| formula | space group | theory | result |
|---|---|---|---|
| Ba2Ge3Si | P-6m2 | DFT (r2SCAN) | volume of the conventional unit cell (6 atoms) 166.0 Å³ |
| Zr4SeTe7 | P3m1 | rVV10 | volume of the conventional unit cell 373.0 Å³; number of formula units Z 1 |
| PbTiO2S | P4mm | AM05 | volume of the conventional unit cell 83.32 Å³; number of atoms in the cell 5 |
| Pb4O2F2IBr | Cmm2 | r2SCAN+rVV10 | volume of the conventional unit cell 449.6 Å³; number of atoms in the cell 20; volume per atom 22.48 Å³ |
| Hf3NbCN3 | Pm-3m | OFR2 | volume of the conventional unit cell 91.42 Å³; number of atoms in the cell 8 |
| LuAu | Cmcm | DFT-PBE | volume of the conventional unit cell (Z = 4) 182.4 Å³; volume per atom 22.80 Å³ |
| Mn2As | P4/nmm | AM05 | volume of the conventional unit cell (Z = 2) 78.00 Å³ |
| RbMnRuAs2 | I-4m2 | DFT (r2SCAN) | volume of the conventional unit cell 226.4 Å³; number of atoms in the cell 10 |
| BaAcTl2 | P4/mmm | DFT (r2SCAN) | volume of the conventional unit cell 146.8 Å³; number of formula units Z 1; volume per atom 36.69 Å³ |
| Ga4BP5 | I-4m2 | AM05 | volume of the conventional unit cell 370.9 Å³; number of formula units Z 2 |
| Li3Mg | Fm-3m | DFT-PBE | volume of the conventional unit cell 324.0 Å³; number of atoms in the cell 16 |
| TaSTe | R3m | PBE+D3(BJ) | volume of the conventional unit cell (hexagonal axes) 200.0 Å³; number of formula units Z 3 |